DFT results

With DFT-r2SCAN, we obtain for a (100) slab of Cu6 Ge1 Mo1 S8 [#216] (alternative termination) (remark: may be polar) a surface formation energy of 0.92 J/m2.
Calculations on Al1 Co3 Cu1 Ti1 [#38] with DFT-PBEsol yield a computed band gap of 0.00 eV.
Calculations on Mn1 O9 Sn2 Sr3 [#164] with r2SCAN+U yield an average spin moment ms per Mn site including the moments it induces of 3 μ_B.
With r2SCAN shifted to the HSE06 gap, we obtain for Ag1 Li1 O8 Tc2 [#164] a refractive index perpendicular to the c axis at 589 nm of 2.24 and a refractive index nc at 589 nm of 2.09.